Computed values

DFT-PBE gives orthorhombic ZrMo3Fe3Si6 in Cmm2 (remark: not the ground state) a cell volume V (26 atoms) of 375.2 Å³.
MACE-MPA-0 (machine-learned potential) predicts that hexagonal Li4SrCS in P-6m2 has a cell volume V of 126.6 Å³, a number of formula units Z of 1 and a volume per atom of 18.09 Å³.
DFT (LDA) predicts that rhombohedral double perovskite Ba2BiTaO6 has a cell volume V (hexagonal axes) of 458.8 Å³, a number of atoms in the cell of 30 and a volume per atom of 15.29 Å³.
rMS-RPBEl gives monoclinic HfZr2N3 in P21/m a cell volume V of 143.1 Å³ and a number of formula units Z of 2.
DFT-PBE predicts that Rb3NbSe4 in I-42m has a cell volume V of 746.8 Å³, a number of atoms in the cell of 16 and a volume per atom of 46.68 Å³.
DFT-PBEsol gives cubic InFeIr2 in Fm-3m a cell volume V of 238.8 Å³ and a number of atoms in the cell of 16.
DFT (r2SCAN) gives monoclinic Sr2IO5 in C2 a cell volume V of 293.6 Å³ and a number of atoms in the cell of 16.
DFT-PBEsol predicts that V4Mo3Ni in P4/mmm has a cell volume V of 108.2 Å³ and a number of atoms in the cell of 8.
DFT-PBEsol predicts that monoclinic Ag7In3 in C2/m has a cell volume V of 360.8 Å³, a number of atoms in the cell of 20 and a volume per atom of 18.04 Å³.
DFT (r2SCAN) predicts that rhombohedral Ba3Sb2O8 in R-3m has a cell volume V (hexagonal axes) of 684.5 Å³ and a number of atoms in the cell of 39.
hybrid DFT (HSE06) predicts that tetragonal Ni12SnSi3 in P4/mmm has a cell volume V of 174.4 Å³ and a number of formula units Z of 1.
DFT (r2SCAN) gives monoclinic Zr4Fe2In5 in P2/m a cell volume V of 226.4 Å³, a number of formula units Z of 1 and a volume per atom of 20.58 Å³.
PET-OMat-S (machine-learned potential) gives Mg3Cu3S4Te2 in P3m1 a cell volume V (12 atoms) of 274.3 Å³.
DFT (r2SCAN) predicts that Po2O3(SO4) in Pmn21 has a cell volume V (Z = 2) of 279.4 Å³.
DFT (r2SCAN) predicts that monoclinic Ac3Au2Si2 in C2/m has a cell volume V (28 atoms) of 788.5 Å³.
PET-MAD-S 1.6 (machine-learned potential) gives tetragonal Nb5Mo3 in P4/mmm a cell volume V of 138.1 Å³ and a number of formula units Z of 1.
DFT (r2SCAN) predicts that monoclinic ZrTi4Ir in C2/m has a cell volume V (Z = 2) of 207.5 Å³.
DFT (r2SCAN) predicts that triclinic Hf7SiO16 in P-1 has a cell volume V (48 atoms) of 539.5 Å³ and a volume per atom of 11.24 Å³.
DFT-PBEsol predicts that D022 NbPd3 in I4/mmm has a cell volume V (8 atoms) of 119.6 Å³ and a volume per atom of 14.95 Å³.
DFT (r2SCAN) gives rhombohedral EuLuS2 in R-3m a cell volume V (hexagonal axes) of 262.0 Å³, a number of atoms in the cell of 12 and a volume per atom of 21.83 Å³.
DFT (r2SCAN) predicts that HfVCrGa4 in P4/nmm has a cell volume V (Z = 2) of 215.6 Å³.
DFT (r2SCAN) predicts that VSb in Pnma has a cell volume V (8 atoms) of 165.1 Å³ and a volume per atom of 20.64 Å³.
DFT-PBE gives rhombohedral LaLuAl2O6 in R3 a cell volume V (hexagonal axes, 30 atoms) of 323.4 Å³ and a volume per atom of 10.78 Å³.
DFT-PBEsol gives tetragonal TaZrSi in I4/mmm (remark: doubtful: it relaxed to a cell whose proportions differ from the given one's by over 8%) a cell volume V of 206.6 Å³ and a number of atoms in the cell of 12.
MS1 predicts that tetragonal RuIrGa2 in P4/mmm has a cell volume V of 53.88 Å³, a number of atoms in the cell of 4 and a volume per atom of 13.47 Å³.
DFT (r2SCAN) predicts that tetragonal Li4Fe4N5 in I-4m2 has a cell volume V of 251.2 Å³, a number of formula units Z of 2 and a volume per atom of 9.660 Å³.
AM05 predicts that NbNiIrPt in Pmmm has a cell volume V of 56.31 Å³ and a number of formula units Z of 1.
DFT-PBEsol predicts that tetragonal CaPd2PSb in I4mm has a cell volume V of 191.8 Å³ and a number of formula units Z of 2.
DFT (r2SCAN) gives monoclinic CoNi2Ge2 in P21/m a cell volume V of 123.0 Å³, a number of atoms in the cell of 10 and a volume per atom of 12.30 Å³.
r²SCAN+D3(BJ) gives monoclinic Hf2Zr2S5Te3 in Pm a cell volume V of 313.6 Å³ and a number of formula units Z of 1.
DFT (r2SCAN) gives tetragonal VNi3Pt12 in P4/mmm a cell volume V (Z = 1) of 230.2 Å³.
DFT-PBEsol gives Ti2GeC MAX phase a cell volume V (8 atoms) of 104.0 Å³ and a volume per atom of 13.00 Å³.